First-principles data

formula  space group  theory  energy relative to the P-4m2 structure [meV/atom]
GaAlN2  I-42d  PET-OMat-S (machine-learned potential)  -3.72